First-principles data

Crystal, Space group, Case, Functional, Computed energy of the lowest optically active exciton (with Eg from G0W0) [eV]
Hf3SiO8, I-42m, gap: G0W0, "the Bethe-Salpeter equation (on r²SCAN's bands, from G0W0's gap)", 6.64